Calculated properties

BiKSe2 in R3m, No. 160 was studied in TASK, where its mean electron mass equals 0.26 m_e.

Lu6SeO12 in R-3, No. 148 was studied in r2SCAN, where its mean electron mass equals 0.92 m_e.